Computed values

IrPdTi6 [P-6m2, hexagonal] was studied in DFT-PBE, where its volume of the conventional unit cell (Z = 1) equals 130.0 Å³.

Within rev-vdW-DF2, ZnO [P4/nmm] is found to have a unit cell volume of 55.10 Å³ and a number of formula units Z of 2.

AgCu2Ga [P4/mmm, tetragonal] was studied in r2SCAN-L, where its unit cell volume (Z = 1) equals 56.16 Å³.

Within DFT (LDA), InS3Sc [R3c, rhombohedral] is found to have a volume of the unit cell (hexagonal axes) of 625.1 Å³, a number of atoms in the cell of 30 and a volume per atom of 20.84 Å³.

C26H12Br4GaS14 [P21/m] was studied in HSE06+D3(BJ), where its volume of the conventional unit cell equals 1776 Å³, its number of atoms in the cell equals 114 and its volume per atom equals 15.57 Å³.

Y3As2P [Immm] was studied in DFT-PBEsol, where its unit cell volume (12 atoms) equals 278.0 Å³.

P7Pt8Sb5Sr2 [P1, triclinic] was studied in DFT-PBEsol, where its volume of the conventional unit cell (22 atoms) equals 436.8 Å³.

As2Ca4N [I4/mmm, tetragonal] was studied in DFT-r2SCAN, where its volume of the unit cell (14 atoms) equals 325.9 Å³.

Within DFT-r2SCAN, CoSe4Ti2 [C2/m, monoclinic] is found to have a conventional cell volume (Z = 2) of 265.6 Å³ and a volume per atom of 18.97 Å³.

Within DFT-r2SCAN, GaPdRuZr [F-43m, cubic] is found to have a unit cell volume (16 atoms) of 254.0 Å³.

LS2 (Li2Si2O5) [Ccc2, orthorhombic] was studied in DFT-PBE, where its unit cell volume (36 atoms) equals 420.1 Å³ and its volume per atom equals 11.67 Å³.

potassium vanadium trioxide (KVO3) [P2_1, monoclinic] was studied in r2SCAN+rVV10, where its cell volume equals 154.4 Å³ and its number of formula units Z equals 2.

AlInLi2S4 [I-4, tetragonal] was studied in vdW-DF2, where its volume of the unit cell (16 atoms) equals 364.1 Å³.

MgNb2O6 [P-31m] was studied in DFT-PBEsol, where its unit cell volume equals 104.1 Å³ and its number of formula units Z equals 1.

Within DFT-PBE, SiSn [Pmma, orthorhombic] is found to have a unit cell volume of 110.7 Å³ and a number of formula units Z of 2.

lutetium orthoniobate (LuNbO4) [P-4m2, tetragonal] was studied in DFT-r2SCAN, where its volume of the conventional unit cell (Z = 1) equals 67.29 Å³ and its volume per atom equals 11.22 Å³.

Al3CuNi4 [P4/mmm, tetragonal] was studied in DFT-r2SCAN, where its unit-cell volume (8 atoms) equals 92.02 Å³ and its volume per atom equals 11.50 Å³.

Within HSEsol, CsPbBr3 [P63/mmc] is found to have a volume of the unit cell (10 atoms) of 397.3 Å³ and a volume per atom of 39.73 Å³.

Within DFT-HSE06, HfScIr2 [P42/mmc] is found to have a unit cell volume (Z = 4) of 273.3 Å³.

Within DFT-r2SCAN, Ba3Rh3In2 [Pnma] is found to have a unit cell volume of 918.1 Å³, a number of atoms in the cell of 32 and a volume per atom of 28.69 Å³.

CsKPdI2Cl2 [P2/m] was studied in HISS, where its unit cell volume (Z = 1) equals 268.4 Å³.

Within r2SCAN+rVV10, Cd3Cl8Cs2 [C2/m, monoclinic] is found to have a conventional cell volume of 835.4 Å³ and a number of atoms in the cell of 26.

Within DFT-HSE06, plattnerite (plumbic oxide) is found to have a cell volume V (Z = 2) of 83.09 Å³.

Li2MgTe4U [P2/m, monoclinic] was studied in r2SCAN+rVV10, where its unit cell volume equals 219.8 Å³ and its number of formula units Z equals 1.

B1 cadmium(II) telluride was studied in DFT-r2SCAN, where its unit cell volume (Z = 4) equals 225.3 Å³.

Within DFT-r2SCAN, Ag5Li3P8Si4 [I-4c2, tetragonal] is found to have a volume of the conventional unit cell (160 atoms) of 2955 Å³.

Within HSE12s, NiAs-type IrSn [P6_3/mmc, hexagonal] is found to have a volume of the unit cell (4 atoms) of 76.32 Å³.

Within DFT-PBEsol, RhTc3Y2 [P6_3/mmc, hexagonal] is found to have a conventional cell volume of 212.3 Å³ and a number of atoms in the cell of 12.

Within r2SCAN+rVV10, F2HK [R-3m, rhombohedral] is found to have a volume of the unit cell (hexagonal axes) of 199.4 Å³ and a number of formula units Z of 3.

Al3O6Sc [R3, rhombohedral] was studied in DFT-PBEsol, where its volume of the conventional unit cell (hexagonal axes) equals 277.3 Å³ and its number of formula units Z equals 3.

chalcopyrite-type zinc silicon diphosphide was studied in DFT-r2SCAN, where its cell volume (16 atoms) equals 302.4 Å³.

Within DFT-HSE06, NiCo2Al3 [P4/mmm] is found to have a volume of the unit cell (6 atoms) of 68.08 Å³.